Compound & Space group & Functional & Result \\
\hline
KSb5S8 & Pc & vdW-DF3-opt2 & unit-cell volume 1425 Å³; number of atoms in the cell 56; volume per atom 25.45 Å³ \\
MgZn2In2O6 & R3m & r2SCAN & unit-cell volume (hexagonal axes) 419.8 Å³; number of atoms in the cell 33 \\
Y3Au5 & P-62m & r2SCAN & unit-cell volume 176.8 Å³; number of formula units Z 1 \\
Ga2Al3N3P2 & R3m & HSE06 & unit-cell volume (hexagonal axes, Z = 3) 425.6 Å³ \\
Gd2MgIr2 & P4/mbm & r2SCAN & unit-cell volume (10 atoms) 215.1 Å³ \\
B5C6N5 & Cm & r2SCAN+rVV10 & unit-cell volume (Z = 6) 849.6 Å³; volume per atom 8.850 Å³ \\
YAuSe2 & Ima2 & r2SCAN & unit-cell volume 382.4 Å³; number of formula units Z 4 \\
CaLa2Ni4Ga2 & C2/m & PBEsol & unit-cell volume 336.5 Å³; number of formula units Z 2 \\